Calculated properties

PET-OMat-S (machine-learned potential) predicts that InGa3Sb2As2 (Amm2) has a volume of the conventional unit cell of 454.4 Å³, a number of formula units Z of 2 and a volume per atom of 28.40 Å³.